Simulation summary

According to DFT-HSE06, Fe₁₄AlGe [Cmmm, No. 65] (remark: doubtful) has a volume of the unit cell of 404.6 Å³, a number of atoms in the cell of 32 and a volume per atom of 12.64 Å³.

According to DFT-r2SCAN, Ta2GeC [Immm] has a volume of the unit cell (8 atoms) of 121.0 Å³.

According to DFT-r2SCAN, RbGa₃S₅ [P2₁, No. 4] has a volume of the unit cell (Z = 2) of 435.2 Å³ and a volume per atom of 24.18 Å³.

According to PET-OMat-S (machine-learned potential), AlGa₄Sb₃Se₃ [Pmm2, No. 25] has a volume of the unit cell of 325.1 Å³ and a number of atoms in the cell of 11.

According to MACE-MPA-0 (machine-learned potential), In [Fm-3m] has a volume of the unit cell of 108.8 Å³, a number of atoms in the cell of 4 and a volume per atom of 27.21 Å³.

At the r2SCAN+rVV10 level, BiSbS2F2 [Pmn21] shows a volume of the unit cell (12 atoms) of 223.6 Å³ and a volume per atom of 18.63 Å³.

At the DFT-PBEsol level, KCuNbN₂ [P4̄m2, No. 115] shows a volume of the unit cell of 83.77 Å³ and a number of formula units Z of 1.

According to DFT-PBE, ErCu₂In [Fm3̄m, No. 225] has a volume of the unit cell (Z = 4) of 288.3 Å³.